Simulation summary

| compound | symmetry | functional | remark | result |
|---|---|---|---|---|
| Ti5Rh4Al | #123 | r2SCAN+SOC | - | unit cell volume 149.8 Å³; number of atoms in the cell 10; volume per atom 14.98 Å³ |
| rocksalt dysprosium arsenide | - | r2SCAN+rVV10 | - | cell volume (Z = 4) 193.0 Å³ |
| LaY2Fe2Ni7 | #5 | r2SCAN | - | unit cell volume (Z = 2) 359.9 Å³; volume per atom 15.00 Å³ |
| PuHg2 | #191 | HSE06 | - | conventional cell volume 73.98 Å³; number of atoms in the cell 3 |
| BeHgSi2As4 | I-4 | PBEsol | - | unit-cell volume (Z = 2) 339.8 Å³ |
| Na4CuAuSb2 | #12 | r2SCAN+rVV10 | - | volume of the conventional unit cell 389.9 Å³; number of atoms in the cell 16 |
| PrMn2Ge2 | #139 | PBEsol | - | unit-cell volume 165.1 Å³; number of atoms in the cell 10; volume per atom 16.51 Å³ |
| Be2WSiN4 | #160 | r2SCAN | - | volume of the conventional unit cell (hexagonal axes, Z = 3) 208.3 Å³ |
| NbRu2Fe | #123 | r2SCAN | - | unit cell volume 58.36 Å³; number of atoms in the cell 4 |
| Ni6HfGe4 | #187 | WC | - | conventional cell volume (11 atoms) 143.1 Å³ |
| Zr4SeS | #12 | GFN1-xTB (tight binding) | - | unit cell volume 617.9 Å³; number of formula units Z 4; volume per atom 25.75 Å³ |
| TiMoS4 | #160 | optB88-vdW | - | conventional cell volume (hexagonal axes, 18 atoms) 338.4 Å³ |
| La6SnAs2Te3 | #12 | r2SCAN+rVV10 | - | unit-cell volume (24 atoms) 783.6 Å³ |
| V5F12 | #5 | r2SCAN+U | - | unit-cell volume 409.7 Å³; number of atoms in the cell 34; volume per atom 12.05 Å³ |
| K2MgBrClI2 | #71 | r2SCAN+D4 | - | cell volume V (Z = 2) 465.1 Å³ |
| MgScNiCu | #216 | PET-OMat-S (machine-learned potential) | - | conventional cell volume (Z = 4) 249.3 Å³ |
| InV4Te8 | F-43m | r2SCAN+rVV10 | - | volume of the conventional unit cell (Z = 4) 1422 Å³ |
| VNi2Ge | #11 | r2SCAN | - | conventional cell volume 96.21 Å³; number of formula units Z 2; volume per atom 12.03 Å³ |
| YAlC | Cmcm | r2SCAN | - | cell volume (12 atoms) 214.9 Å³ |
| TiTaAl4 | #38 | PBEsol | - | unit cell volume (Z = 2) 188.0 Å³ |
| Li2Ga2SiS6 | #43 | r2SCAN+rVV10 | - | cell volume V (88 atoms) 1841 Å³ |
| HfSnS2Se2 | Pm | PBE+D3(BJ) | - | unit cell volume (Z = 1) 143.4 Å³ |
| Al3InS6 | #146 | HSE06 | - | unit cell volume (hexagonal axes) 547.3 Å³; number of atoms in the cell 30; volume per atom 18.24 Å³ |
| Hf2ZrGeO8 | #121 | r2SCAN | - | volume of the unit cell 259.9 Å³; number of formula units Z 2 |
| BaTaPO2 | #123 | r2SCAN | - | unit cell volume (5 atoms) 86.00 Å³ |
| C20H20AsF6O4S12 | P-1 | rVV10 | - | cell volume V (Z = 1) 745.6 Å³ |
| KNa2TlBrCl3 | #6 | r2SCAN | - | unit cell volume 223.9 Å³; number of formula units Z 1 |
| Sr3LaAu4 | Im-3m | r2SCAN | - | unit cell volume 434.6 Å³; number of formula units Z 2 |
| Ir3Ga | #65 | r2SCAN+SOC | - | volume of the unit cell 113.5 Å³; number of formula units Z 2; volume per atom 14.18 Å³ |
| Mn2NBr | #166 | PBE | not the ground state | volume of the conventional unit cell (hexagonal axes) 163.5 Å³; number of atoms in the cell 12; volume per atom 13.62 Å³ |
| Lu2O3 | Ia-3 | LDA | - | cell volume V 1064 Å³; number of formula units Z 16; volume per atom 13.30 Å³ |
| HfOS (hafnium oxysulfide) | #198 | MACE-MPA-0+D3(BJ) (machine-learned potential) | - | volume of the conventional unit cell 179.1 Å³; number of atoms in the cell 12; volume per atom 14.93 Å³ |